Simulation summary

At the DFT (LDA) level, SnSi₂Ge₃N₈ (#6) shows a cell volume V of 167.1 Å³ and a number of formula units Z of 1.

According to r2SCAN+U, Sr₁₆Mn₈O₂₉ (#1) has a cell volume V of 731.9 Å³, a number of formula units Z of 1 and a volume per atom of 13.81 Å³.

According to DFT (LDA), hexagonal GST-147 (#164) has a cell volume V (Z = 1) of 365.3 Å³ and a volume per atom of 30.45 Å³.

At the PET-MAD-S 1.6 (machine-learned potential) level, Na₂CaHfTe₄ (#10) shows a cell volume V (Z = 1) of 242.6 Å³.

At the DFT-r2SCAN level, Pd₃Al (#221) shows a cell volume V (4 atoms) of 58.17 Å³ and a volume per atom of 14.54 Å³.

At the DFT-r2SCAN level, Zn₂W₃O₈ (#160) shows a cell volume V (hexagonal axes, Z = 3) of 447.7 Å³ and a volume per atom of 11.48 Å³.

At the DFT-r2SCAN level, CeY3N4 (P2/c) shows a cell volume V (Z = 2) of 241.1 Å³ and a volume per atom of 15.07 Å³.

According to DFT (LDA), PbSi₈C (#160) has a cell volume V (hexagonal axes) of 567.2 Å³, a number of formula units Z of 3 and a volume per atom of 18.91 Å³.